| formula | symmetry | case | method | result |
|---|---|---|---|---|
| HfTiFe3Ga | R3m | j: 0.41, double counting: fixed, bands: r2scan, kelvin: 600 | r2SCAN+DMFT at 600 K with J = 0.41 eV and a fixed double counting | share of the density of states projected onto magnetic ions at the poorer gap edge in dynamical mean-field theory (0 if there is no gap or a wide band sets it) 0.00 % |
| GaP/AlxGa1−xP (x = 0.3125) heterojunction (substrate: GaP(001)) | - | - | HSE06 + SOC | electron barrier from the first layer into the second layer -0.183 eV; hole barrier from the first layer into the second layer 0.182 eV; computed band gap of the first layer 2.218 eV; computed band gap of the second layer 2.218 eV |
| HgMg3Te4 | P-43m | - | PBEsol | ΔHf -0.65 eV atom⁻¹ |
| CsSc3(SeO3)2F6 | P-3m1 | - | r²SCAN | energy above hull (E_hull) 0.0 meV per atom; atomization energy per atom 5.20 eV atom⁻¹; D_calc 3.53 g/cm^3 |
| C2H6BiN9OS | P-1, #2 | mobile electrons | r2SCAN + SOC | maximum S²σ/τ at 300 K 7.0 ×10¹⁰ W/(m K² s); maximum S²σ/τ at 600 K 6.4 ×10¹⁰ W/(m K² s); maximum S²σ/τ at 900 K 6.0 ×10¹⁰ W/(m K² s) |
| Ba2CuO3 | Immm, #71 | - | PBEsol+U | maximum polar LO phonon wavenumber 521 cm⁻¹ |
| IrPd2Zn4 | I4/mmm, #139 | - | r²SCAN | ρλ along the worst axis 18.4 ×10⁻¹⁶ Ω m² |
| Ta2Al | I4_1/amd, #141 | - | r²SCAN | atomic volume 17.1 Å3/atom |